Calculated properties

r2SCAN run on CaGeO3 (I4_1/a, tetragonal) finished: unit cell volume (160 atoms) = 1938 Å³
WC run on TiAgCu (I4mm, tetragonal) finished: unit cell volume = 88.06 Å³, number of atoms in the cell = 6
EAM (force field) run on Mo3WPt8 (Immm, orthorhombic) finished: unit cell volume = 389.6 Å³, number of formula units Z = 2, volume per atom = 16.23 Å³
Stillinger-Weber (force field) run on Cd4SeS3 (P-43m, cubic) finished: unit cell volume (8 atoms) = 204.2 Å³, volume per atom = 25.53 Å³
PBEsol run on BaMoWO6 (P312, trigonal) finished: unit cell volume (9 atoms) = 136.7 Å³
r2SCAN run on NaGdF4 (I4_1/amd, tetragonal) finished: unit cell volume (24 atoms) = 325.2 Å³, volume per atom = 13.55 Å³
PBEsol run on Ag2B2STe2Se (C2, monoclinic) finished: unit cell volume = 318.9 Å³, number of formula units Z = 2
r2SCAN run on CsTi4Cu2Bi2 (P4/mmm, tetragonal) finished: unit cell volume = 219.6 Å³, number of atoms in the cell = 9
r2SCAN+rVV10 run on Cs3KOBr2 (Immm, orthorhombic) finished: unit cell volume (Z = 2) = 534.7 Å³
PBE run on B2 LuHg finished: unit cell volume (Z = 1) = 48.55 Å³
SevenNet-0 (machine-learned potential) run on LaIn2SiGe (I4mm, tetragonal) finished: unit cell volume (Z = 2) = 247.0 Å³, volume per atom = 24.70 Å³
r2SCAN+rVV10 run on HgSb2 (P-3m1) finished: unit cell volume = 85.77 Å³, number of atoms in the cell = 3
MACE-MPA-0 (machine-learned potential) run on In4PSb3 (Pmm2, orthorhombic) finished: unit cell volume = 267.5 Å³, number of formula units Z = 1, volume per atom = 33.44 Å³
HSE06 run on TlGaS2 (I-4m2, tetragonal) finished: unit cell volume = 188.2 Å³, number of atoms in the cell = 8, volume per atom = 23.52 Å³
PBEsol run on Sc2InY2N5 (Immm, orthorhombic) finished: unit cell volume = 254.8 Å³, number of formula units Z = 2
r2SCAN run on Sr3AsBi (Pm-3m, cubic) finished: unit cell volume (Z = 1) = 200.4 Å³
PBEsol run on W2S5O (C2/m, monoclinic) finished: unit cell volume (Z = 2) = 412.3 Å³
r2SCAN run on NiAs-type FeTe (remark: doubtful) finished: unit cell volume = 68.72 Å³, number of atoms in the cell = 4
GFN1-xTB (tight binding) run on MoSSe (P63mc) (remark: doubtful: it relaxed to a cell whose proportions differ from the given one's by over 8%) finished: unit cell volume (6 atoms) = 113.4 Å³
PET-OMAD-S (machine-learned potential) run on Ta2NbC3 (Immm, orthorhombic) finished: unit cell volume (Z = 2) = 131.7 Å³, volume per atom = 10.97 Å³
PET-OMat-S (machine-learned potential) run on Sc2FeC2 (C2/m, monoclinic) finished: unit cell volume (20 atoms) = 261.1 Å³
r2SCAN run on KSrHfNbO6 (F-43m, cubic) finished: unit cell volume (Z = 4) = 535.2 Å³, volume per atom = 13.38 Å³
r2SCAN+rVV10 run on Ti2PbO2 (I4/mmm) finished: unit cell volume = 145.8 Å³, number of formula units Z = 2
r2SCAN run on Na2TlScCl6 (P4/mmm, tetragonal) finished: unit cell volume = 327.9 Å³, number of formula units Z = 1